Sr$_{3}$Mg$_{2}$In$_{3}$ [#71] was studied in r²SCAN, where its Mg-site V$_{zz}$ equals 0.42 ×10²¹ V/m², its Mg-site field-gradient asymmetry parameter equals 0.99, its Mg quadrupolar coupling constant C$_{Q}$ (absolute value) equals 2.04 MHz and its position of the highest-frequency peak in the magnesium NQR spectrum equals 0.540 MHz.
Within r²SCAN, Ba$_{2}$InPaO$_{6}$ [#225] is found to have a Ba-site V$_{zz}$ of 0.00 ×10²¹ V/m², an In-site V$_{zz}$ of 0.00 ×10²¹ V/m², a Pa-site V$_{zz}$ of 0.00 ×10²¹ V/m², an O-site V$_{zz}$ of 1.60 ×10²¹ V/m², an O-site field-gradient asymmetry parameter of 0.00 and an O quadrupolar coupling constant C$_{Q}$ (absolute value) of 0.991 MHz.